Computed values

* Y2Ga9Sn (P4/mmm): r2SCAN N_4d(EF) of Y in states/(eV·Y atom) 0.53, N_4s(EF) of Ga in states/(eV·Ga atom) 0.11, N_4p(EF) of Ga in states/(eV·Ga atom) 0.29, N_5s(EF) of Sn in states/(eV·Sn atom) 0.086, N_5p(EF) of Sn in states/(eV·Sn atom) 0.32
* tetragonal Ni4SnSb (No. 99): r2SCAN length of lattice vector a 3.746 angstrom, unit-cell parameter c 6.072 angstrom, density 9.261 g/cm^3, ⟨dNN⟩ 2.520 angstrom, minimum first-shell coordination distance d_min of Ni 2.497 angstrom, first-shell Ni bond distance (max.) 2.656 angstrom